DFT results

Crystal & Space group & Functional & Result \\
\hline
GdNi4Sn & Cmmm & r²SCAN & volume of the unit cell (12 atoms) 181.5 Å³ \\
La5Pd2Au2 & Cmce, no. 64 & r²SCAN & volume of the unit cell 1008 Å³; number of atoms in the cell 36 \\
Be16PbGe8Si7P32 & I-4, no. 82 & r2SCANh & volume of the unit cell (Z = 2) 2205 Å³ \\
CoNiCu3 & Cm, no. 8 & PBEsol & volume of the unit cell 109.0 Å³; number of atoms in the cell 10 \\
Ti8AgPdZn2 & I4/mmm & r²SCAN & volume of the unit cell 390.9 Å³; number of formula units Z 2; volume per atom 16.29 Å³ \\
HgCd3SSe3 & Cm, no. 8 & LDA & volume of the unit cell 428.4 Å³; number of formula units Z 2 \\
ScHf2V3Al3 & R-3m & r²SCAN & volume of the unit cell (hexagonal axes, Z = 6) 934.7 Å³ \\
SrCaS2 & P4/mmm & PBEsol & volume of the unit cell 98.32 Å³; number of formula units Z 1; volume per atom 24.58 Å³ \\
TlGaF6 & R-3, no. 148 & r2SCAN+rVV10 & volume of the unit cell (hexagonal axes) 307.4 Å³; number of formula units Z 3 \\
TiPdCuIn & F-43m, no. 216 & r²SCAN & volume of the unit cell (Z = 4) 252.1 Å³; volume per atom 15.76 Å³ \\
In6N4PAs & P3m1, no. 156 & MACE-MPA-0 (machine-learned potential) & volume of the unit cell 232.8 Å³; number of atoms in the cell 12 \\
Zr6GaP2 & P-62m, no. 189 & HSE06 & volume of the unit cell 172.5 Å³; number of atoms in the cell 9 \\